Simulation summary

Task: estimate the r²SCAN result for W₃Rh₂Ir₃ [Immm].
Answer: interband ε2 (0.5 eV) 75, interband ε2 (0.75 eV) 69, interband ε2 (1 eV) 58, interband ε2 (1.25 eV) 47, interband ε2 (1.5 eV) 45 and interband ε2 (2 eV) 40

Task: estimate the r²SCAN+rVV10 result for Ag₄Ge₂Te₅ [R3̄m].
Answer: interband ε2 (0.5 eV) 46, interband ε2 (0.75 eV) 27, interband ε2 (1 eV) 17, interband ε2 (1.25 eV) 15, interband ε2 (1.5 eV) 19 and interband ε2 (2 eV) 25

Q: What does r²SCAN give for CuZn₄ [Cm]?
A: The interband ε2 (3 eV) is 15 and the interband ε2 (5 eV) is 3.8.

Task: estimate the r²SCAN result for HgZnF₅ [C2/c].
Answer: interband ε2 (3 eV) 0.57 and interband ε2 (5 eV) 0.27

Task: estimate the r²SCAN+rVV10 result for SrCaCuSe₃ [Cmcm].
Answer: interband ε2 (0.5 eV) 18, interband ε2 (0.75 eV) 17, interband ε2 (1 eV) 5.2, interband ε2 (1.25 eV) 1.9, interband ε2 (1.5 eV) 2.4 and interband ε2 (2 eV) 0.57

Q: What does r²SCAN give for Sr₂Ni₅B₄ [C2/m]?
A: The interband ε2 (0.5 eV) is 34, the interband ε2 (0.75 eV) is 27, the interband ε2 (1 eV) is 33, the interband ε2 (1.25 eV) is 27, the interband ε2 (1.5 eV) is 22 and the interband ε2 (2 eV) is 16.

Task: estimate the r²SCAN result for Ca₃Zn₄Ge₄ [Immm].
Answer: interband ε2 (3 eV) 25 and interband ε2 (5 eV) 5.8

Task: estimate the r²SCAN+rVV10 result for NiSe [R3̄m].
Answer: interband ε2 (0.5 eV) 34, interband ε2 (0.75 eV) 31, interband ε2 (1 eV) 32, interband ε2 (1.25 eV) 17, interband ε2 (1.5 eV) 15 and interband ε2 (2 eV) 13

Q: What does r²SCAN give for TiFe₄Rh [F4̄3m]?
A: The interband ε2 (3 eV) is 17 and the interband ε2 (5 eV) is 7.1.

Q: What does r²SCAN give for Sc₅RuGa₂ [Pbam]?
A: The interband ε2 (0.5 eV) is 48, the interband ε2 (0.75 eV) is 46, the interband ε2 (1 eV) is 36, the interband ε2 (1.25 eV) is 35, the interband ε2 (1.5 eV) is 29 and the interband ε2 (2 eV) is 18.

Q: What does r²SCAN give for VCo₃In₂ [P4/mmm]?
A: The interband ε2 (0.5 eV) is 27, the interband ε2 (0.75 eV) is 41, the interband ε2 (1 eV) is 38, the interband ε2 (1.25 eV) is 36, the interband ε2 (1.5 eV) is 28 and the interband ε2 (2 eV) is 23.

Q: What does r²SCAN give for CsPdHg₃ [Pm3̄m]?
A: The interband ε2 (0.5 eV) is 35, the interband ε2 (0.75 eV) is 17, the interband ε2 (1 eV) is 9.2, the interband ε2 (1.25 eV) is 5.2, the interband ε2 (1.5 eV) is 5.1 and the interband ε2 (2 eV) is 5.4.